silver magnesium aluminum sulfide AgMg2AlS4 (I-42m) by r2SCAN+rVV10 => cell volume (16 atoms) 347.8 Å³
Cu3Au-type Pt3Sc by DFT-LDA => unit cell volume 60.22 Å³, number of formula units Z 1
GeIn4STe6 (P-3m1) by rVV10 => volume of the unit cell (12 atoms) 366.6 Å³
M'-LuO4Ta (P2/c) by DFT (PBEsol) => unit cell volume (12 atoms) 141.6 Å³
HYO2 (Pmn21) by WC => unit-cell volume 89.92 Å³, number of formula units Z 2
BrOSc (Pmmn) by vdW-DF3-opt2 => conventional cell volume (Z = 2) 120.5 Å³
PtZnGe (Pnma) by r2SCAN meta-GGA => cell volume V (12 atoms) 195.0 Å³, volume per atom 16.25 Å³
Ag6Au2In intermetallic (Immm) by r2SCAN meta-GGA => unit cell volume (Z = 2) 319.8 Å³
Cs2CaH4 (I4/mmm) by r2SCAN meta-GGA => unit-cell volume (Z = 2) 327.0 Å³, volume per atom 23.36 Å³
YPb3 intermetallic (Pm-3m) by DFT (PBE) => unit cell volume 117.6 Å³, number of atoms in the cell 4
C15 Co2Sc by rev-vdW-DF2 => conventional cell volume (24 atoms) 318.2 Å³
KAuC2 (P4/mmm) by r2SCAN meta-GGA => cell volume 93.89 Å³, number of formula units Z 1
nickel indium germanide NiInGe (Cmce) by r2SCAN meta-GGA => unit-cell volume (Z = 8) 407.3 Å³
BaS (Pm-3m) by r2SCAN+rVV10 => conventional cell volume 55.36 Å³, number of formula units Z 1, volume per atom 27.68 Å³
Cl6Cs2Ge (Fm-3m) by PET-OMAD-S (machine-learned potential) => unit cell volume 1064 Å³, number of atoms in the cell 36
zinc antimonide Zn3Sb2 (Pn-3m) by PET-OMat-S (machine-learned potential) => cell volume 263.4 Å³, number of formula units Z 2
Ca3Au3Ga intermetallic (C2/m) by r2SCAN meta-GGA => cell volume V (Z = 4) 670.0 Å³
barium silver antimonide BaAgSb (R3m) by r2SCAN+rVV10 => unit cell volume (hexagonal axes, Z = 6) 581.0 Å³
strontium iridium iron germanide SrIrFeGe2 (I-4m2) by r2SCAN meta-GGA => volume of the conventional unit cell (Z = 2) 188.8 Å³
GeS2 (Pa-3) by optB88-vdW => cell volume V (12 atoms) 228.5 Å³
ordered Mo0.5W0.5SSe (Cm) by BEEF-vdW => cell volume V (12 atoms) 252.1 Å³
NaTaO3 (Cmmm) by DFT (PBEsol) => unit-cell volume (20 atoms) 256.2 Å³
manganese arsenide Mn3As (Pm-3n) by SevenNet-0 (machine-learned potential) => unit cell volume 93.94 Å³, number of atoms in the cell 8
CsIKNO8 (I-4m2) by DFT (PBE) => conventional cell volume 469.1 Å³, number of formula units Z 2